Q: What does PET-OMAD-S (machine-learned potential) give for Pb2HfSnO6 [P4mm]?
A: The unit cell volume (Z = 1) is 138.9 Å³.

Task: estimate the DFT (r2SCAN) result for Hf6Po2S [P-3m1].
Answer: cell volume (9 atoms) 205.0 Å³

Q: What does DFT (r2SCAN) give for AuTaO4 [P2/c]?
A: The cell volume (12 atoms) is 150.7 Å³.

Q: What does DFT (r2SCAN) give for Y2Ni6Zn11 [R-3m]?
A: The cell volume (hexagonal axes, Z = 3) is 802.6 Å³ and the volume per atom is 14.08 Å³.

Q: What does DFT (r2SCAN) give for CaPd2In [Fm-3m]?
A: The unit cell volume is 304.3 Å³, the number of formula units Z is 4 and the volume per atom is 19.02 Å³.

Task: estimate the HISS result for HgZn4Se3Te2 [R3m].
Answer: volume of the conventional unit cell (hexagonal axes) 781.8 Å³, number of formula units Z 3 and volume per atom 26.06 Å³

Task: estimate the PET-OMAD-S (machine-learned potential) result for Zr3Sn [P63/mmc].
Answer: unit cell volume (8 atoms) 171.9 Å³

Q: What does DFT (r2SCAN) give for Y2GaAlGe [Pmmn]?
A: The unit-cell volume (Z = 2) is 232.2 Å³ and the volume per atom is 23.22 Å³.